Computed values

1. zircon-type hafnium orthosilicate, pair made of a substitutional P impurity at the Si site and a substitutional F impurity at the O site (P_{Si}–F_{O}): PBE0 (remark: some electrons of F_O–P_Si(-6) may be the host's own; F_O–P_Si(-6) may not be converged; the host may rearrange around F_O–P_Si(-6)) (-4/-6) defect level above the top of the valence band 7.35 eV
2. rhombohedral Li4AgNBr2 (R-3m): DFT (r2SCAN) min. optical phonon freq. at Γ (imag. as negative) 53.18 cm^-1
3. orthorhombic Rh3RuNi2 (Fddd): r²SCAN + spin-orbit coupling magnetocrystalline anisotropy constant 0.62 MJ/m³, MCA energy 0.099 meV per magnetic atom, anisotropy field Ba 4.2 T, magnetic hardness parameter κ 2.40, theoretical (BH)_max 27 kJ/m³, spin-only saturation magnetization μ₀M_s 0.37 T
4. orthorhombic Pa2RbS5 (Immm): r²SCAN+rVV10 magnitude of the Pa spin magnetic moment with spin-orbit coupling 0.40 Bohr magnetons, total spin mag. moment incl. SO coupling 0.91 μB per formula unit
5. Cs2Cu2TiSe4 (P42/mcm): r²SCAN+rVV10 avg. Bader charge (Cs) 0.78 e, avg. Bader charge (Cu) 0.35 e, avg. Bader charge (Ti) 1.61 e, avg. Bader charge (Se) -0.97 e
6. amorphous tantalum lanthanum hafnium oxide (La/(Ta+La+Hf) = 0.33, Hf/(Ta+La+Hf) = 0.28): r²SCAN+rVV10 (remark: a learned potential made the glass) mean Born effective charge of hafnium 4.93 e, mean Born effective charge of lanthanum 4.32 e, mean Born effective charge of oxygen -2.46 e, mean Born effective charge of tantalum 5.58 e
7. cubic Sr4P2Se (Fd-3m), neutral Se vacancy defect (Vac_{Se}), Se-rich: r²SCAN+rVV10 defect formation energy 4.44 eV
8. trigonal Cm2SiBr2 (P-3m1): r²SCAN+rVV10 monolayer WF 4.67 eV, monolayer total magnetic moment 14 μB per formula unit, layer thickness d (between outermost atomic centres) 6.84 Å, strain ε of the layer when freed from the bulk 0.0 %, interlayer spacing in the crystal 9.89 Å, minimum interatomic separation between neighbouring layers 3.90 Å
9. rhombohedral SnPb3MgTe5 (R3m), R3m order with 21% unlike pairs: GAM (remark: doubtful: it includes the strain energy of another functional's geometry) formation energy from the elements -0.22 eV atom⁻¹
10. Ca2BiSbO6 (R3), at 300 K: DFT (r2SCAN) Λ_median of heat-carrying phonons 45 nm, median heat-carrier speed 2.7 km/s, median relaxation time of heat-carrying phonons 12 ps
11. amorphous tantalum aluminum oxide (Al/(Ta+Al) = 0.27): r²SCAN+rVV10 (remark: a learned potential made the glass; this method failed its lab check; its conductivities tend to be low) κAF at 100 K 0.344 W/m-K, κAF at 150 K 0.466 W/m-K, κAF at 200 K 0.556 W/m-K, κAF at 250 K 0.624 W/m-K, κAF at 400 K 0.745 W/m-K, κAF at 500 K 0.787 W/m-K
12. orthorhombic BiPd4As3 (Imm2): DFT (r2SCAN) ε2 at 3 eV excluding the intraband (Drude) term 14, ε2 at 5 eV excluding the intraband (Drude) term 7.3
13. tetragonal HgCu2SiSe4 (I-42m), at 300 K: DFT (r2SCAN) ω at 50% κph accumulation (100 nm grains) 35 cm^-1, ω at 90% κph accumulation (100 nm grains) 86 cm^-1
14. orthorhombic silicon disulfide (SiS2) (I212121): DFT (r2SCAN) bulk modulus 36 GPa
15. cubic AlCuZnHf (F-43m): MS0 average volume per atom 15.1 Å3/atom
16. tetragonal Al4Au3SrBaAs (P-4m2), 2 + 2 superlattice: hybrid DFT (HSE06) average volume per atom 22.1 Å3/atom